Calculated properties

crystal & space group & system & method & lowest ω$_{opt}$(Γ) (< 0 if imaginary) [cm⁻¹] \\
\hline
Na$_4$RaP$_2$ & R$\bar{3}$m & -3% uniaxial strain along [1-100], other dimensions held & PBEsol & 55.89 \\
In$_2$SnGeSe$_4$ & P2/m & - & PBEsol & 49.02 \\
Ag$_2$HgGeTe$_4$ & I$\bar{4}$ & -0.75% biaxial strain in the (001) plane & r2SCAN & 20.27 \\
Sn$_5$Ge$_4$Pb$_3$ & P3m1 & - & r2SCAN & 20.39 \\